compound & symmetry & theory & Sommerfeld coefficient [mJ/(mol K²)] \\
\hline
WMoNiAl & F-43m, #216 & PBEsol+DMFT & 9.428 \\